Simulation summary

1. Sr₇W₄O₁₉ (No. 12): r2SCAN meta-GGA computed minimum direct band gap 3.23 eV, computed band-gap energy (incl. SOC) 3.17 eV
2. CaYPd₂ (No. 123): r2SCAN meta-GGA computed band gap 0.0 eV
3. skutterudite cobalt triphosphide: r2SCAN+D4 aggregate shear modulus 133 GPa, isotropic modulus of elasticity E 314 GPa, effective isotropic Poisson ratio 0.178, C11 352 GPa, C12 67.8 GPa, C13 67.8 GPa
4. CaWO4 (I41/a): r2SCAN meta-GGA n-type DOS effective mass 3.7 m_0, effective density of states in the conduction band at 300 K 1.8e+20 per cm³, energy separation between the two lowest conduction bands 0.16 eV, mh 3.2 m_0, valence-band density-of-states effective mass 6.4 m_0, effective density of states at the valence band edge at 300 K 4.1e+20 per cm³